DFT results

crystal  symmetry  system  functional  remark  result
Mn₃TeO₆ (trimanganese tellurate)  R3̄, no. 148  temperature: 300  HSE  without scattering by spins  lattice thermal conductivity in its best direction at 300 K by the Boltzmann equation in HSE06 3.41 W/(m K); mean lattice thermal conductivity with one isotope of each element at 300 K by the Boltzmann equation in HSE06 3.33 W/(m K); lattice thermal conductivity along a at 300 K by the Boltzmann equation in HSE06 3.41 W/(m K); lattice thermal conductivity along b at 300 K by the Boltzmann equation in HSE06 3.41 W/(m K); lattice thermal conductivity along c at 300 K by the Boltzmann equation in HSE06 3.15 W/(m K)
Sc₂Rh₄GaGe  P4/mmm, no. 123  -  r²SCAN  -  interband ε2 (3 eV) 15; interband ε2 (5 eV) 16